Computed values

formula & symmetry & case & functional & remark & result \\
\hline
rhombohedral MoS$_{2}$ & - & S vacancy, crystallographic site 3a located at 0, 0, 0.42 & r2SCAN+rVV10 with HSE06 band edges & - & (−/0) CTL above the VBM 0.94 eV; (−/0) CTL below the CBM 0.48 eV \\
TiPtTe4 & P2/m & at 4 GPa & r2SCAN+rVV10 & - & electronic density of states near the Fermi level (within about 0.2 eV) 0.525 states/eV per atom \\
Cu$_{2}$Si & No. 141 & - & r²SCAN & - & Cu-3d N(E$_{F}$) per eV per Cu atom 0.091; Si-3p N(E$_{F}$) per eV per Si atom 0.30 \\
Fe2C & P-31m & - & r²SCAN & - & ⟨V$_{Bader}$⟩(Fe) 9.8 Å3; ⟨V$_{Bader}$⟩(C) 8.8 Å3 \\
CrRhBr$_{6}$ & No. 5 & T = 300 K & r2SCAN+U+rVV10 & - & 50% thermal conductivity accumulation frequency at 100 nm grain size 46 cm^-1; 90% thermal conductivity accumulation frequency at 100 nm grain size 111 cm^-1 \\
Pd$_{2}$V$_{2}$O$_{7}$ & No. 15 & - & r²SCAN & - & E$_{hull}$ 51 meV/atom; crystal binding energy relative to isolated atoms 5.14 eV atom⁻¹; volumetric mass density 4.05 g cm⁻³ \\
Ba$_{2}$TiS$_{4}$ & No. 11 & Nb substitutional on Ti & DD-RSH-CAM & further charges may be stable & (0/+) CTL above the VBM 2.76 eV; (0/+) CTL below the CBM 1.25 eV \\
CuIn$_{3}$Se$_{5}$ & No. 1 & - & r2SCAN and r2SCAN+rVV10 & - & static relative permittivity 11.8 \\